DFT results

orthorhombic Ca2 Cu3 Ge5 in Ibam, (120) facet | r2SCAN meta-GGA | workfunction 4.0 eV
orthorhombic Nb1 Rh5 Zr6 in Immm | r2SCAN meta-GGA | absorptive part of the interband relative permittivity at 3 eV 14 | absorptive part of the interband relative permittivity at 5 eV 12
monoclinic B1 F6 In1 Mn1 in C2 | r2SCAN+U shifted to the HSE06 gap | n_b(589 nm) 1.53 | principal refractive index at 589 nm (25° from a) 1.56 | index of refraction at 589 nm for light polarized 39° from the c-axis 1.57
tetragonal Mg2 Rh3 Ti1 in P4/mmm | r2SCAN meta-GGA (remark: metallic, and in good metals electrons carry most of the heat) | Pugh's ratio B/G 1.99 | longitudinal sound velocity 5.73 km s⁻¹ | shear wave velocity 3.14 km s⁻¹ | average sound velocity 3.51 km s⁻¹ | θ_D 426 K | amorphous limit of the lattice thermal conductivity 1.1 W m⁻¹ K⁻¹